First-principles data

Crystal & Symmetry & Theory & Result \\
\hline
V2O3(SeO4)2 & C2/c & r²SCAN & unit cell volume (60 atoms) 782.4 Å³; volume per atom 13.04 Å³ \\
cubic Nb₂CrMn & Fm3̄m, cubic & PBEsol & volume of the conventional unit cell (Z = 4) 225.7 Å³; volume per atom 14.11 Å³ \\